{"formula": "Ba2ZnSb2", "sg": "Ibam", "xc": "r²SCAN", "volume of the conventional unit cell (20 atoms) [Å³]": 724.2}
{"formula": "NaAlPH", "sg": "#186", "xc": "HSE", "volume of the conventional unit cell [Å³]": 139.3, "number of formula units Z": 2}
{"formula": "ScNiIn", "sg": "#189", "xc": "r²SCAN", "volume of the conventional unit cell (Z = 3) [Å³]": 158.8, "volume per atom [Å³]": 17.64}
{"formula": "NbCrSn", "sg": "#46", "xc": "GGA-PBE", "volume of the conventional unit cell (Z = 12) [Å³]": 645.5}
{"formula": "RhPd2In3", "sg": "P4/mmm", "xc": "HSEsol+SOC", "volume of the conventional unit cell (6 atoms) [Å³]": 99.44}
{"formula": "BaMg2TeS2", "sg": "#71", "xc": "GGA-PBEsol", "volume of the conventional unit cell [Å³]": 306.8, "number of formula units Z": 2}
{"formula": "CaCuF4", "sg": "#88", "xc": "r2SCAN+U", "volume of the conventional unit cell (Z = 4) [Å³]": 306.5}
{"formula": "BaPd2P4", "sg": "#139", "xc": "PET-OMat-S (machine-learned potential)", "volume of the conventional unit cell (14 atoms) [Å³]": 283.3, "volume per atom [Å³]": 20.24}
{"formula": "MgMnCoPt", "sg": "#215", "xc": "r²SCAN", "volume of the conventional unit cell (16 atoms) [Å³]": 221.9, "volume per atom [Å³]": 13.87}
{"formula": "Ga7AlP3As5", "sg": "#8", "xc": "GGA-PBEsol", "volume of the conventional unit cell [Å³]": 694.7, "number of formula units Z": 2}
{"formula": "Ta3Mo5", "sg": "#38", "xc": "TM", "volume of the conventional unit cell [Å³]": 261.5, "number of formula units Z": 2}
{"formula": "AuScSe2", "sg": "#156", "xc": "GGA-PBEsol", "volume of the conventional unit cell (4 atoms) [Å³]": 98.29}